{"formula": "GeSi3", "sg": "P3m1", "xc": "BLYP", "volume of the unit cell [Å³]": 88.65, "number of atoms in the cell": 4}
{"formula": "CuMg4O5", "sg": "P21/m", "xc": "r²SCAN+U", "unit-cell volume [Å³]": 188.6, "number of formula units Z": 2}
{"formula": "intermetallic MoCo", "sg": "P4/mmm", "xc": "r²SCAN+rVV10", "cell volume V [Å³]": 25.23, "number of atoms in the cell": 2}
{"formula": "CuAlGeS4", "sg": "I-4", "xc": "r²SCAN+rVV10", "volume of the conventional unit cell (14 atoms) [Å³]": 276.2}
{"formula": "barium europium aluminum silicide Ba4EuAl2Si7", "sg": "C2/m", "xc": "PBE+U", "cell volume V [Å³]": 1522, "number of formula units Z": 4}
{"formula": "Hf2TiCN2", "sg": "P-3m1", "xc": "r2SCAN", "volume of the conventional unit cell (6 atoms) [Å³]": 67.35}
{"formula": "Rh2O3(II)-type diindium trioxide", "xc": "r2SCAN", "unit cell volume (Z = 4) [Å³]": 246.8}
{"formula": "Ga4B3N7", "sg": "R3", "xc": "r2SCAN", "volume of the conventional unit cell (hexagonal axes) [Å³]": 368.8, "number of formula units Z": 3}
{"formula": "Au3VS3Te", "sg": "R3m", "xc": "r2SCAN", "unit-cell volume (hexagonal axes) [Å³]": 626.7, "number of formula units Z": 3}
{"formula": "Hf3SiO8", "sg": "P2/m", "xc": "PBEsol", "volume of the unit cell (Z = 1) [Å³]": 134.6, "volume per atom [Å³]": 11.22}
{"formula": "vanadium iron silicide VFeSi", "sg": "Amm2", "xc": "r2SCAN", "cell volume (Z = 6) [Å³]": 220.3}
{"formula": "lead manganese fluoride PbMnF6", "sg": "R-3m", "xc": "N12", "unit cell volume (hexagonal axes) [Å³]": 302.9, "number of atoms in the cell": 24}
{"formula": "nickelphosphide (trinickel phosphide)", "xc": "revPBE", "unit cell volume [Å³]": 357.8, "number of formula units Z": 8}
{"formula": "rock-salt yttrium(III) nitride", "sg": "Fm-3m", "xc": "BEEF-vdW", "unit-cell volume [Å³]": 118.6, "number of atoms in the cell": 8}
{"formula": "intermetallic CaZrIr2Al", "sg": "I-4m2", "xc": "PET-OMat-S (machine-learned potential)", "conventional cell volume (10 atoms) [Å³]": 205.0}
{"formula": "tantalum niobium nitride TaNbN2", "sg": "Pc", "xc": "r2SCAN", "conventional cell volume [Å³]": 86.57, "number of formula units Z": 2}
{"formula": "potassium aluminum double tungstate (KAlW2O8)", "sg": "P-3m1", "xc": "r2SCAN", "unit cell volume (Z = 1) [Å³]": 188.2, "volume per atom [Å³]": 15.68}
{"formula": "intermetallic TiNbRu2", "sg": "P4/mmm", "xc": "PBE", "unit cell volume (4 atoms) [Å³]": 61.49}
{"formula": "K2TiCl2I4", "sg": "C2/m", "xc": "PET-OMat-S+D3(BJ) (machine-learned potential)", "unit cell volume (18 atoms) [Å³]": 610.4}
{"formula": "Ni2NF", "sg": "P-4m2", "xc": "LDA", "cell volume V (Z = 1) [Å³]": 38.38, "volume per atom [Å³]": 9.595}
{"formula": "CeZr5C4N2", "sg": "P21/m", "xc": "PBEsol", "conventional cell volume (Z = 2) [Å³]": 312.2, "volume per atom [Å³]": 13.01}
{"formula": "3R-zinc thioindate", "xc": "r²SCAN+D3(BJ)", "unit cell volume (hexagonal axes) [Å³]": 476.2, "number of atoms in the cell": 21, "volume per atom [Å³]": 22.68}
{"formula": "Ca3Al3Sn2TaO14", "sg": "P321", "xc": "MACE-MPA-0 (machine-learned potential)", "volume of the conventional unit cell [Å³]": 305.9, "number of atoms in the cell": 23}
{"formula": "intermetallic Ir6Pt4NiPd", "sg": "P-1", "xc": "HSE06", "unit cell volume (12 atoms) [Å³]": 169.9}